Computed values

Task: estimate the r2SCAN result for orthorhombic Dy2Pd4Ga3 (space group Cmce).
Answer: unit-cell volume (36 atoms) 637.2 Å³ and volume per atom 17.70 Å³

Task: estimate the r2SCAN result for triclinic La36CrW5O72 (space group P-1).
Answer: unit-cell volume 1821 Å³ and number of atoms in the cell 114

Task: estimate the r2SCAN+rVV10 result for triclinic Sb2SeBr4 (space group P1).
Answer: unit-cell volume 447.2 Å³ and number of formula units Z 2

Q: What does SevenNet-l3i5 (machine-learned potential) give for tetragonal Cu2NCl (space group P-4m2) (remark: doubtful: it relaxed to a cell whose proportions differ from the given one's by over 8%)?
A: The volume of the unit cell (Z = 1) is 61.82 Å³.

Q: What does r2SCAN give for MoCo2B4 (space group Immm)?
A: The unit cell volume is 113.4 Å³ and the number of atoms in the cell is 14.

Task: estimate the PBE result for cubic CaTiO3 (space group Pm-3m).
Answer: volume of the conventional unit cell (Z = 1) 58.66 Å³

Task: estimate the HSE06 result for KNaLi2Te2 (space group P4mm).
Answer: unit cell volume 166.2 Å³ and number of formula units Z 1

Task: estimate the PBEsol result for rhombohedral Sn2AsS (space group R-3m).
Answer: cell volume (hexagonal axes, Z = 3) 279.6 Å³ and volume per atom 23.30 Å³

Task: estimate the r2SCAN result for SnSi3Ge6 (space group Cm).
Answer: volume of the conventional unit cell 460.3 Å³, number of formula units Z 2 and volume per atom 23.02 Å³

Task: estimate the r2SCAN result for monoclinic Sc2Mo4Ni3C3 (space group C2/c).
Answer: unit cell volume (48 atoms) 619.2 Å³

Task: estimate the r2SCAN result for SrZnSn5 (space group I4/mmm).
Answer: unit cell volume 806.1 Å³ and number of atoms in the cell 28

Q: What does r2SCAN+rVV10 give for orthorhombic GeSi11C12 (space group Pmc21)?
A: The cell volume (48 atoms) is 500.6 Å³.

Q: What does PET-OMat-S (machine-learned potential) give for rhombohedral Mg5S2Se2Te (space group R3m)?
A: The unit-cell volume (hexagonal axes) is 801.1 Å³ and the number of formula units Z is 3.

Q: What does MACE-MPA-0 (machine-learned potential) give for RuNiSi4 (space group R-3m)?
A: The unit cell volume (hexagonal axes, Z = 6) is 516.1 Å³ and the volume per atom is 14.33 Å³.

Q: What does r2SCAN give for double perovskite La2FeCoO6 (space group R-3)?
A: The volume of the conventional unit cell (hexagonal axes) is 344.4 Å³, the number of atoms in the cell is 30 and the volume per atom is 11.48 Å³.

Q: What does r2SCAN+D3(BJ) give for monoclinic NbMo4CuAl2 (space group Pm)?
A: The unit cell volume (Z = 1) is 120.2 Å³ and the volume per atom is 15.02 Å³.